| Crystal | Space group | Case | Theory | Remark | Surface energy [J/m²] |
|---|---|---|---|---|---|
| Bi3SbS6 | P21/m | (10-1) face | r2SCAN+D4 | - | 0.31 |
| corundum-type Ti2O3 | R-3c | (01-12) face, O-terminated, with Ti beneath | r²SCAN | - | 1.26 |
| Cu3Be4Al5O16 | P-1 | (010) surface | r2SCAN+U | - | 1.76 |
| Rb6ZnTl6Ge6 | R-3 | (2-1-13) surface | GGA-PBEsol | perhaps lowered by a distortion | 0.22 |
| SrNi2P2 | I4/mmm | (100) face, thickness t = 11.7 Å | MACE-MPA-0 (machine-learned potential) | - | 1.02 |
| Ti4Ag9C3 | P2/m | (001) face | GGA-PBEsol | - | 0.96 |
| NbV3O10 | Pmn21 | (010) face | r²SCAN | - | 0.42 |
| chalcopyrite ZnSiN2 | - | (110) face | r²SCAN | - | 2.32 |
| SrWN2 | P63/mmc | (0001) face | r²SCAN | - | 1.15 |
| SnSe | I4mm | (100) surface | r2SCAN+rVV10 | perhaps lowered by a distortion | 0.35 |
| Rh5Bi8 | P-1 | (100) face | r2SCAN+rVV10 | - | 0.71 |
| Fe7B3 | P63mc | (20-21) face | r²SCAN | - | 2.71 |
| chalcopyrite GaAlAs2 | - | (110) face, thickness t = 18.0 Å | r2SCAN+SOC | doubtful: it includes the strain energy of another functional's geometry | 0.80 |
| Pt5Si3 | Amm2 | (102) surface | GGA-PBEsol | - | 1.51 |
| MgNi2O3(O2) | Cmcm | (021) face, terminated by half a plane of Ni, with half a plane of Mg, half a plane of O, half a plane of O, half a plane of O, half a plane of O, half a plane of Mg, half a plane of Ni and O beneath | r²SCAN | - | 0.61 |
| ThBeSi | P63/mmc | (10-12) face | r²SCAN | - | 1.65 |
| CsTa3O6(SeO3)2 | P-3m1 | (0001) face, terminated by half a plane of Cs, with 3 O beneath | r²SCAN | - | 0.23 |
| NiRhF6 | R-3 | (0001) face, terminated by half a plane of Ni, with 3 F beneath | r²SCAN | - | 0.61 |
| MoP | P-6m2 | (30-31) surface | r²SCAN | - | 2.29 |
| TiRh4Be3 | P4/mmm | (112) face | r²SCAN | - | 2.51 |
| Pd5S2 | C2/c | (001) face, thickness t = 13.4 Å | HSE | doubtful: it includes the strain energy of another functional's geometry | 0.71 |
| rock salt NdN | - | (210) face, NdN-terminated, with NdN beneath | r²SCAN | - | 1.27 |
| Sr5Si7 | P-62m | (10-10) face | r2SCAN+rVV10 | - | 0.92 |
| α-Sb2Te3 | - | (0001) face, Te-terminated, with Sb beneath | r2SCAN+rVV10 | - | 0.16 |
| Ba4SbCl5 | Pmn21 | (010) face | r²SCAN | - | 0.27 |
| Nb4V3Mn11 | P-3m1 | (10-12) face | GGA-PBEsol | - | 3.25 |
| Ti5Si4 | Pnma | (021) face | r²SCAN | - | 2.11 |
| Hf2Ta2C3 | C2/m | (001) face, thickness t = 10.6 Å | GGA-PBEsol | - | 2.68 |
| Chevrel-phase YMo6Se8 | - | (11-20) face, terminated by half a plane of Se, with half a plane of Se and Mo beneath | r²SCAN | - | 0.44 |
| GdGa15As16 | I-43m | (110) face | r²SCAN | perhaps lowered by a distortion | 1.07 |
| Na3CaLaN | P3m1 | (0001) surface | r2SCAN+rVV10 | - | 0.42 |
| MgB2C2 | Cmce | (112) face | r²SCAN | - | 1.87 |